Computed values

According to r2SCAN+rVV10, Sc4SiTe3 [No. 13] has an energy of formation of -1.25 eV per atom.